First-principles data

orthorhombic TiNbO4 (space group Cmmm) / DFT-PBE / volume of the conventional unit cell: 136.1 Å³ / number of atoms in the cell: 12
cubic PbZrO3 / revPBE / volume of the conventional unit cell: 74.92 Å³ / number of atoms in the cell: 5
orthorhombic Ni2GeSi (space group Pmc21) / DFT-PBE / volume of the conventional unit cell (8 atoms): 103.9 Å³
InGa4PAs4 (space group Cm) / DFT-PBE / volume of the conventional unit cell: 483.8 Å³ / number of atoms in the cell: 20 / volume per atom: 24.19 Å³
InAl2P3 (space group Imm2) / DFT-PBEsol / volume of the conventional unit cell: 263.2 Å³ / number of formula units Z: 2 / volume per atom: 21.93 Å³
tetragonal CaMnRhP2 (space group I-4m2) / DFT-HSE06 / volume of the conventional unit cell: 150.7 Å³ / number of atoms in the cell: 10
rhombohedral SrCaHf2O6 (space group R3) / r²SCAN+rVV10 / volume of the conventional unit cell (hexagonal axes): 397.8 Å³ / number of formula units Z: 3
tetragonal LiBiTe2 (space group I41/amd) / r²SCAN+rVV10 / volume of the conventional unit cell (Z = 4): 473.3 Å³ / volume per atom: 29.58 Å³
ZrSnO4 (space group Pmmm) / DFT-HSE06 / volume of the conventional unit cell (Z = 2): 149.0 Å³
rutile VO2 (space group P42/mnm) / DFT-r2SCAN / volume of the conventional unit cell: 58.34 Å³ / number of atoms in the cell: 6
tetragonal YSc3Pt4 (space group P4/mmm) / DFT-r2SCAN / volume of the conventional unit cell: 148.6 Å³ / number of atoms in the cell: 8
trigonal La2N (space group P-3m1) / r²SCAN+rVV10 / volume of the conventional unit cell: 78.12 Å³ / number of atoms in the cell: 3
tetragonal Pb2SeTe (space group P4mm) / GFN1-xTB (tight binding) / volume of the conventional unit cell (4 atoms): 115.8 Å³
cubic IrCoZnGa (space group F-43m) / DFT-PBEsol / volume of the conventional unit cell: 201.1 Å³ / number of formula units Z: 4 / volume per atom: 12.57 Å³
monoclinic SrCa4O5 (space group C2/m) / DFT-r2SCAN / volume of the conventional unit cell: 289.2 Å³ / number of formula units Z: 2
rhombohedral SiGe7 (space group R3) / DFT-PBE / volume of the conventional unit cell (hexagonal axes): 507.4 Å³ / number of formula units Z: 3